First-principles data

| crystal | symmetry | theory | entropy of lattice vibrations at 50 K [J/(mol K)] | entropy of lattice vibrations at 100 K [J/(mol K)] | entropy of lattice vibrations at 200 K [J/(mol K)] | entropy of lattice vibrations at 298 K [J/(mol K)] | entropy of lattice vibrations at 600 K [J/(mol K)] | entropy of lattice vibrations at 1000 K [J/(mol K)] |
|---|---|---|---|---|---|---|---|---|
| monoclinic Sr2ZnBiN | P21/m | r2SCAN+rVV10 | 28.0 | 74.5 | 142.5 | 187.5 | 271.0 | 334.0 |
| rhombohedral BaSrTe2 | R-3m | r2SCAN+rVV10 | 36.0 | 87.6 | 151.2 | 190.0 | 259.2 | 310.0 |
| monoclinic Cs2UO2Br4 | P21/c | r2SCAN+rVV10 | 100.8 | 202.5 | 331.2 | 411.3 | 560.7 | 673.2 |
| half-Heusler ErAuSn | - | r²SCAN | 18.9 | 52.8 | 98.7 | 127.5 | 179.1 | 217.2 |
| tetragonal Mg2B25 | P-4n2 | r²SCAN | 3 | 16 | 81 | 178 | 486 | 783 |
| monoclinic Bi2MgS4 | C2/m | r²SCAN | 35.7 | 89.6 | 179.9 | 242.9 | 360.5 | 448.7 |
| trigonal Ba3ZrSn2O9 | P-3m1 | r²SCAN | 26 | 99 | 244 | 358 | 592 | 777 |
| monoclinic SrAgF5 | C2/c | r²SCAN | 26.6 | 74.2 | 154.7 | 213.5 | 327.6 | 415.1 |